Calculated properties

| formula | space group | system | theory | frequency below which heat is carried in 100 nm grains (50%) [cm-1] | frequency below which heat is carried in 100 nm grains (90%) [cm-1] |
|---|---|---|---|---|---|
| In2TeS2 | I41md | at 600 K | r2SCAN+rVV10 | 28 | 128 |
| ordered Ta0.5Nb0.5ON | C2/m | 300 K | r2SCAN meta-GGA | 89 | 333 |
| Cr4InMnSe8 | F-43m | 600 K | r2SCAN meta-GGA | 49 | 116 |
| YbPO4 | I41/a | at 600 K | r2SCAN meta-GGA | 83 | 459 |
| ordered AgInTe0.5Se1.5 | C2 | 300 K | r2SCAN+rVV10 | 34 | 88 |
| LiSrFeF6 | P21/c | at 300 K | r2SCAN+U | 49 | 132 |
| ZnNdSbO | P4/nmm | 300 K | r2SCAN meta-GGA | 68 | 365 |
| ordered In0.2Ga0.8Sb | R3m | 300 K | r2SCAN+rVV10 | 56 | 117 |
| Ti2Y2O5Te2 | I4/mmm | 600 K | r2SCAN+rVV10 | 72 | 346 |
| AlCa3As3 | Pnma | 300 K | r2SCAN meta-GGA | 69 | 148 |
| Be3Mn4Si3O12S | P-43n | at 600 K | r2SCAN+U | 69 | 188 |
| CrBeEr3S7 | P6_3 | 600 K | r2SCAN meta-GGA | 43 | 195 |
| Bi5Gd3O12 | I-43m | 300 K | r2SCAN meta-GGA | 31 | 180 |
| Pd2Co2O7 | Fd-3m | 300 K | r2SCAN+U | 104 | 281 |
| Na2Zn(SeO4)2·2H2O | P-1 | 300 K | r2SCAN meta-GGA | 61 | 173 |
| Ca3TeSe2 | P-3m1 | 600 K | r2SCAN+rVV10 | 75 | 136 |